Calculated properties

At the r2SCAN level, K2NaAg3(CN)6 in P-31m shows a unit cell volume (18 atoms) of 356.8 Å³.

According to PBEsol, InAu2PdCo in P3m1 (remark: not the ground state) has a conventional cell volume of 87.77 Å³ and a number of formula units Z of 1.

According to r2SCAN+D3(BJ), 2H-tantalum disulphide has a conventional cell volume (6 atoms) of 115.5 Å³ and a volume per atom of 19.24 Å³.

According to PET-OMat-S (machine-learned potential), NbTa5 in Cmmm has a unit cell volume (Z = 2) of 219.2 Å³.

At the MACE-MPA-0 (machine-learned potential) level, ordered CuIn0.5Ga0.5O2 in P-3m1 shows a cell volume V of 103.6 Å³ and a number of atoms in the cell of 8.

According to rigid-ion Morse (force field), SnTiCa2O6 in Pmm2 (remark: doubtful) has a volume of the conventional unit cell of 121.9 Å³, a number of atoms in the cell of 10 and a volume per atom of 12.19 Å³.

At the r2SCAN+rVV10 level, TiS2 in C2/m shows a unit-cell volume (42 atoms) of 1002 Å³ and a volume per atom of 23.86 Å³.

According to PBEsol, yttrium orthoscandate in R32 has a unit cell volume (hexagonal axes) of 386.6 Å³ and a number of formula units Z of 6.

At the LDA level, Mg3Rh2Au in Cmmm shows a cell volume V (12 atoms) of 179.2 Å³.

At the r2SCAN+rVV10 level, Y2CaBaF10 in I4/mmm shows a unit cell volume of 763.8 Å³ and a number of formula units Z of 4.

At the PBE+D3(BJ) level, Mo2PSe2 in R-3m shows a volume of the unit cell (hexagonal axes) of 272.5 Å³ and a number of formula units Z of 3.

According to PBEsol, Bi2Ga2Al2S9 in Pbam has a volume of the unit cell of 683.5 Å³ and a number of atoms in the cell of 30.

At the r2SCAN level, Cs2Au3Tl in Pmma shows a conventional cell volume (12 atoms) of 380.8 Å³ and a volume per atom of 31.73 Å³.

At the r2SCAN+rVV10 level, Sn6Te5 in C2/m shows a unit cell volume of 682.9 Å³ and a number of formula units Z of 2.

According to r2SCAN, V3Sc2K3O12 in C2/c has a conventional cell volume of 1238 Å³ and a number of formula units Z of 4.

According to r2SCAN, Pd2NpSi2 in I4/mmm has a cell volume V of 174.2 Å³ and a number of atoms in the cell of 10.